Calculated properties

Ba-Sr-Ca-Au compound BaSrCa2Au4 [R-3m, No. 166] by r2SCAN -> average net Bader charge per Ba atom 1.25 e, average net Bader charge per Sr atom 1.36 e, average net Bader charge per Ca atom 1.36 e, average net Bader charge per Au atom -1.33 e
Co-Ni-Pt compound Co2Ni3Pt2 [C2/m, No. 12] by r2SCAN -> average net Bader charge per Co atom 0.42 e, average net Bader charge per Ni atom 0.19 e, average net Bader charge per Pt atom -0.71 e
Ti-Ni-Pd compound Ti3Ni2Pd3 [Immm, No. 71] by r2SCAN -> average net Bader charge per Ti atom 1.39 e, average net Bader charge per Ni atom -0.47 e, average net Bader charge per Pd atom -1.08 e
U-Rh-In compound U2Rh2In [P4/mbm, No. 127] by r2SCAN -> average net Bader charge per U atom 1.36 e, average net Bader charge per Rh atom -1.25 e, average net Bader charge per In atom -0.22 e
La-Mg-Ga compound La2MgGa [P4/mmm, No. 123] by r2SCAN -> average net Bader charge per La atom 0.91 e, average net Bader charge per Mg atom -0.27 e, average net Bader charge per Ga atom -1.55 e
TlHPO3 [P21/c, No. 14] by r2SCAN -> average net Bader charge per Tl atom 0.83 e, average net Bader charge per H atom 0.67 e, average net Bader charge per P atom 3.02 e, average net Bader charge per O atom -1.51 e
Ti-Hg compound TiHg [P4/mmm, No. 123] by r2SCAN -> average net Bader charge per Ti atom 1.17 e, average net Bader charge per Hg atom -1.17 e
PdAg6Au5 [C2/m] by r2SCAN -> average net Bader charge per Pd atom -0.06 e, average net Bader charge per Ag atom 0.16 e, average net Bader charge per Au atom -0.18 e